Simulation summary

Formula, Space group, Functional, Remark, Result
Ti3V3C4, "P3m1, #156", MACE-MPA-0 (machine-learned potential), -, unit cell volume (10 atoms) 115.7 Å³
hcp Y, P63/mmc, r2SCAN meta-GGA, -, unit cell volume (2 atoms) 67.48 Å³
Bi2WO6, Aea2, r2SCAN+U, -, unit cell volume 502.2 Å³; number of atoms in the cell 36
Pd2PtSe4, Imma, r2SCAN meta-GGA, -, unit cell volume (28 atoms) 587.7 Å³; volume per atom 20.99 Å³
cobalt monogermanide (CoGe), "Pm-3m, #221", PET-OMat-S (machine-learned potential), -, unit cell volume (2 atoms) 25.07 Å³
Sr2ZrTiO6, "Fm-3m, #225", DFT (PBE), -, unit cell volume 537.6 Å³; number of formula units Z 4
RbAuTe2, "P6_3/mmc, #194", MACE-MPA-0 (machine-learned potential), -, unit cell volume 267.8 Å³; number of formula units Z 2
LaZnAl2Ge, Fmm2, r2SCAN meta-GGA, -, unit cell volume (20 atoms) 398.4 Å³
RbCeBr5, C2/c, r2SCAN+rVV10, -, unit cell volume 998.2 Å³; number of atoms in the cell 28
ordered Sr0.5Ca0.5S3, "P-4, #81", r2SCAN meta-GGA, -, unit cell volume (8 atoms) 172.4 Å³; volume per atom 21.55 Å³
In4P3Sb, Pmm2, DFT-LDA, -, unit cell volume 216.0 Å³; number of formula units Z 1; volume per atom 27.01 Å³
YScGa2N4, "P4mm, #99", AM05, -, unit cell volume (8 atoms) 91.02 Å³; volume per atom 11.38 Å³
Cu4Si5S8, "I-4m2, #119", HSE06 hybrid DFT, -, unit cell volume 848.0 Å³; number of formula units Z 2
TiRh3, Pm-3m, PET-MAD-S 1.6 (machine-learned potential), -, unit cell volume (4 atoms) 56.03 Å³
Ti4BC2, Cmcm, r2SCAN meta-GGA, -, unit cell volume (28 atoms) 323.7 Å³
La2Zn2In3, "Cmcm, #63", r2SCAN meta-GGA, -, unit cell volume (Z = 4) 718.2 Å³
NiCuIn, "P3m1, #156", DFT (PBEsol), -, unit cell volume (6 atoms) 82.81 Å³; volume per atom 13.80 Å³
Li6O2ClI, "P4/mmm, #123", MACE-MPA-0 (machine-learned potential), -, unit cell volume 134.0 Å³; number of formula units Z 1
AgInS2, Pna21, HSE06 hybrid DFT, -, unit cell volume (16 atoms) 397.8 Å³
HfZrN2, "P3m1, #156", DFT (PBEsol), -, unit cell volume 185.1 Å³; number of formula units Z 4
ordered Ta0.5Nb0.5P, "C2, #5", PET-OMat-S (machine-learned potential), -, unit cell volume 384.9 Å³; number of atoms in the cell 24
Cs2NaBiO4, "P2_1/m, #11", DFT (PBE), -, unit cell volume (Z = 2) 370.7 Å³
Y3MgO, "Pm-3m, #221", r2SCAN meta-GGA, -, unit cell volume (5 atoms) 113.0 Å³
Ga2TeS5, P1, DFT (PBEsol), doubtful: two programs disagree under PBEsol, unit cell volume 202.8 Å³; number of atoms in the cell 8; volume per atom 25.35 Å³